DFT results

Formula & Space group & Method & net magnetisation per formula unit [μB] \\
\hline
Mn2IBrCl2 & R3m & r2SCAN+rVV10 & 0.00 \\
rhombohedral LiAlTi$_2$O$_6$ & R3 & r2SCAN meta-GGA & 0.00 \\
ThCH & C2/m & r2SCAN meta-GGA & 0.00 \\
trigonal Ti$_2$In$_2$N & P$\bar{3}$m1 & r2SCAN meta-GGA & 0.00 \\
filled skutterudite Fe4CeP12 & - & DFT-LDA & 0.00 \\
Heusler FeCo2In & Fm-3m & DFT-LDA & 4.95 \\
tetragonal VFe$_2$ScN & P4/mmm & DFT (PBEsol) & 0.00 \\
hexagonal CrNiP$_2$ & P6$_3$/mmc & r2SCAN meta-GGA & 0.00 \\